Simulation summary

Calculations on TiCr2AlC2 (P6_3/mmc) with DFT-r2SCAN yield an energy above hull of 0.0 meV/atom, a cohesive energy of 5.51 eV/atom, a states at Fermi level of 0.37 per eV per atom, an unenhanced Sommerfeld coefficient of 5.22 mJ/(mol K²) and a density of 5.04 g/cm³. As measured, it has a density of 5.04 g/cm³ (ceramic).

With DFT-r2SCAN, we obtain for LaIr2P (Cmcm) an energy above hull of 28 meV/atom, a cohesive energy of 6.46 eV/atom, a states at Fermi level of 0.32 per eV per atom, an unenhanced Sommerfeld coefficient of 3.00 mJ/(mol K²), a density of 12.5 g/cm³ and a formation energy with spin-orbit coupling of -1.045 eV/atom.

Calculations on Y2Pt8As (Amm2) with DFT-r2SCAN yield an energy above hull of 24 meV/atom, a cohesive energy of 5.99 eV/atom, a states at Fermi level of 0.40 per eV per atom, an unenhanced Sommerfeld coefficient of 10.4 mJ/(mol K²), a density of 14.86 g/cm³ and a formation energy with spin-orbit coupling of -0.822 eV/atom.

Calculations on CrTi3Se8 (R-3m) with r2SCAN+rVV10 yield an energy above hull of 20 meV/atom, a cohesive energy of 4.47 eV/atom, a states at Fermi level of 0.32 per eV per atom, an unenhanced Sommerfeld coefficient of 8.9 mJ/(mol K²) and a density of 5.16 g/cm³.